Simulation summary

Task: estimate the r2SCAN result for Au2GaYZn2 (#164).
Answer: resistivity times mean free path along worst axis 13.7 ×10⁻¹⁶ Ω m²

Q: What does r2SCAN give for O4S2Sc4Se (#38)?
A: The energy of formation is -3.0 eV/atom.

Task: estimate the PET-MAD-S 1.6 (machine-learned potential) result for Mg2IrCu3 (R-3m).
Answer: volume 14 Å³/atom

Task: estimate the r2SCAN result for Al3BW8 (#89).
Answer: volume 15 Å³/atom

Task: estimate the PBEsol result for CaO6Sb2 (#12).
Answer: lowest optical phonon at the zone centre (negative if imaginary) 143.4 cm⁻¹, mean electronic relative permittivity 3.854 and long-wavelength refractive index (mean over directions) 1.963

Q: What does r2SCAN give for Au11GaSr (#12)?
A: The mean Bader basin volume (Sr) is 18.1 Å³, the mean Bader basin volume (Au) is 19.9 Å³ and the mean Bader basin volume (Ga) is 12.4 Å³.

Task: estimate the r2SCAN+rVV10 result for the rhombohedral Sb2TeSe2 (0001)/cubic hafnium oxide (111) interface.
Answer: work of separation 0.309 J/m² and shortest distance across 3.20 Å

Task: estimate the r2SCAN result for Bi2Pd3S2 (#199).
Answer: energy of formation -0.4 eV/atom